{"formula": "Li1 Pt1 Sb1", "sg": "Pnma", "xc": "DFT-r2SCAN", "total spin moment [μB/formula unit]": 0.00}
{"formula": "YMn2GeSi", "sg": "I4mm", "xc": "DFT-HSE06", "remark": "other calculations of this phase find no net moment", "total spin moment [μB/formula unit]": 7.91}
{"formula": "V4Au2C3", "sg": "P-3m1", "xc": "DFT-r2SCAN", "total spin moment [μB/formula unit]": 0.00}
{"formula": "Ge1 K1 Sb1", "sg": "P63mc", "xc": "r2SCAN+rVV10", "total spin moment [μB/formula unit]": 0.00}
{"formula": "Ga1 H1 Y1", "sg": "Cmcm", "xc": "vdW-DF-cx", "total spin moment [μB/formula unit]": 0.00}
{"formula": "Cu2 Li1 Nb1 S4", "sg": "P-42m", "xc": "r2SCAN+rVV10", "total spin moment [μB/formula unit]": 0.00}
{"formula": "K2Cu(CO3)2", "sg": "Fdd2", "xc": "r2SCAN+U", "total spin moment [μB/formula unit]": 1.00}
{"formula": "Mo1 O5 V1", "sg": "Pnma", "xc": "DFT-r2SCAN", "remark": "the magnetic order is undecided", "total spin moment [μB/formula unit]": 1.00}
{"formula": "Pd4Ge", "sg": "P-421c", "xc": "DFT-r2SCAN", "total spin moment [μB/formula unit]": 0.00}
{"formula": "Tl2MnF4", "sg": "P4122", "xc": "PBE+U", "remark": "another spin order may be lower", "total spin moment [μB/formula unit]": 5.00}
{"formula": "Br1 Cr1 I2", "sg": "Amm2", "xc": "DFT-r2SCAN", "remark": "not the ground state", "total spin moment [μB/formula unit]": 3.0}
{"formula": "O2 S1 Sm2", "sg": "P-3m1", "xc": "DFT-HSE06", "remark": "other calculations of this phase find no net moment", "total spin moment [μB/formula unit]": 10.0}
{"formula": "Cu1 Fe2 O4", "sg": "R3m", "xc": "r2SCAN+U", "total spin moment [μB/formula unit]": 6.00}
{"formula": "MnFe8Pd2Ni", "sg": "Pmm2", "xc": "DFT-r2SCAN", "remark": "another spin order may be lower", "total spin moment [μB/formula unit]": 27.01}
{"formula": "Cr2 Rh3", "sg": "I4/mmm", "xc": "DFT-r2SCAN", "total spin moment [μB/formula unit]": 0.00}
{"formula": "Ba4 Sb2 Te1", "sg": "I-42d", "xc": "r2SCANh", "total spin moment [μB/formula unit]": 0.00}